Calculations on YNiZn4 (space group P-6m2) with PBEsol+DMFT yield a Sommerfeld coefficient γ of 8.184 mJ/(mol K²).

With r²SCAN, we obtain for BaAl4 (space group I4/mmm) a phonon contribution to the entropy (T = 50 K) of 13.5 J/(mol K), a phonon contribution to the entropy (T = 100 K) of 47.0 J/(mol K), a phonon contribution to the entropy (T = 200 K) of 108.5 J/(mol K), a phonon contribution to the entropy (T = 298 K) of 152.0 J/(mol K), a phonon contribution to the entropy (T = 600 K) of 235.5 J/(mol K) and a phonon contribution to the entropy (T = 1000 K) of 298.5 J/(mol K).